We ran PBEsol+DMFT on CaNbO3 (space group Pm-3m) (on the lattice of CaVO3) and found that its Sommerfeld constant is 2.885 mJ/(mol K²).